cubic TiNiSb (F-43m) by PBE0 => spin magnetic moment μS on the titanium atom 0.79 Bohr magnetons